DFT results

monoclinic W₂TeSeS₂ (Pm) by r2SCAN+rVV10 => unit cell volume 126.2 Å³, number of atoms in the cell 6
In2ScAlO6 (P4/mmm) by DFT (PBEsol) => volume of the unit cell (10 atoms) 114.5 Å³
CuWSe4 (P2/m) by rev-vdW-DF2 => unit cell volume (Z = 1) 126.2 Å³
Rh2As (Fm-3m) by PET-OMAD-S (machine-learned potential) => unit cell volume (12 atoms) 182.6 Å³